DFT results

compound  space group  functional  reflection dip wavelength λ_dip [nm]  dip reflectance [%]
Pt2YbSi2  I4/mmm, #139  DFT-r2SCAN  400  31
Cu4PtPd  F-43m, #216  DFT-r2SCAN  390  54
MoZr2B2  P4/mbm, #127  DFT-r2SCAN  580  44
InAuAg2  F-43m, #216  DFT-r2SCAN  590  51
Ga2Ni2Mn  P-3m1, #164  DFT-r2SCAN  500  40
Zn2Pt3Hf2  C2/m, #12  DFT-r2SCAN  400  35
La6GeAs3S2  C2/m  r²SCAN+rVV10  690  26
V3Fe2  P4/mmm  DFT-r2SCAN  520  50
Ni2YCaAs2  P-3m1, #164  DFT-r2SCAN  620  38
CoMn3Ti4  P4/mmm, #123  DFT-r2SCAN  610  52
MgNiGe  I4/mmm  DFT-r2SCAN  400  35
In5Zn2Ti4  P2/m, #10  DFT-r2SCAN  400  41
RuMnTiHf  F-43m, #216  DFT-r2SCAN  610  50
InZnAu2Ba  I-4m2, #119  DFT-r2SCAN  660  63
Bi2In  P21/m, #11  r²SCAN+rVV10  410  60
SnPd6Zr  P4/mmm, #123  DFT-r2SCAN  620  57
GaRu5Y6  Immm, #71  DFT-r2SCAN  460  38
Cr2GeS4  Fd-3m  DFT-r2SCAN  620  28
Ga2Pd3Sc  P-3m1, #164  DFT-r2SCAN  460  38
CaCuAuGa2  I-4m2  DFT-r2SCAN  720  67
AlY2LaO  P4/mmm, #123  DFT-r2SCAN  400  46
Ca3AuZn2  P4/mmm  DFT-r2SCAN  530  41
Ta4RhIr3  Pmmm  DFT-r2SCAN  740  38
Ca2AgZn4Ge3  P-4m2  DFT-r2SCAN  570  45